Computed values

[r2SCAN with HSE06 band edges] Al2CS [I-42d, tetragonal], substitutional Mg impurity at the Al site (Mg_Al) (remark: further charges may be stable): number of unpaired electrons in the 0 charge state = 1, number of unpaired electrons in the -1 charge state = 0.00
[r2SCAN+rVV10 with HSE06 band edges] NbSeCl3 [P2/c, monoclinic], substitutional S impurity at the Cl site (S_Cl), site 4g at 0.25 0.05 0.8: number of unpaired electrons in the 0 charge state = 1, number of unpaired electrons in the -1 charge state = 0.00
[r2SCAN with HSE06 band edges] brownmillerite Sr2In2O5 [Ima2], Li on Sr's site (remark: further charges may be stable): number of unpaired electrons in the 0 charge state = 1, number of unpaired electrons in the -1 charge state = 0.00
[r2SCAN+rVV10 with HSE06 band edges] VO(PO4) [P4/n], S on O's site, site 2c at 0.25 0.25 0.75: number of unpaired electrons in the +4 charge state = 0.00, number of unpaired electrons in the +3 charge state = 1, number of unpaired electrons in the 0 charge state = 0.00
[r2SCAN with HSE06 band edges] 4H-aluminium nitride [P63mc, hexagonal], Al-on-N antisite (Al_N), site 2a at 0 0 0.31 (remark: further charges may be stable): number of unpaired electrons in the -2 charge state = 0.00
[r2SCAN with HSE06 band edges] RuAsSe [P21, monoclinic], substitutional Cl impurity at the Se site (Cl_Se), site 2a at 0.35 0.88 0.88 (remark: further charges may be stable): number of unpaired electrons in the +1 charge state = 0.00, number of unpaired electrons in the 0 charge state = 1
[r2SCAN with HSE06 band edges] Li2HfO3 (lithium metahafnate) [C2/c, monoclinic], Li self-interstitial (Li_i) (remark: further charges may be stable): number of unpaired electrons in the +1 charge state = 0.00, number of unpaired electrons in the 0 charge state = 1
[r2SCAN with HSE06 band edges] NaRhZrO4 [Imma, orthorhombic], substitutional N impurity at the O site (N_O), site 8h at 0 0.05 0.25: number of unpaired electrons in the +1 charge state = 0.00, number of unpaired electrons in the 0 charge state = 1, number of unpaired electrons in the -1 charge state = 0.00
[r2SCAN with HSE06 band edges] ZnBe3Se4 [P-43m, cubic], substitutional Li impurity at the Zn site (Li_Zn) (remark: further charges may be stable): number of unpaired electrons in the 0 charge state = 1, number of unpaired electrons in the -1 charge state = 0.00
[r2SCAN with HSE06 band edges] Y3ScO6 [Ia-3], Ni on Sc's site: number of unpaired electrons in the +1 charge state = 0.00, number of unpaired electrons in the 0 charge state = 1, number of unpaired electrons in the -1 charge state = 2, number of unpaired electrons in the -2 charge state = 1, number of unpaired electrons in the -3 charge state = 0.00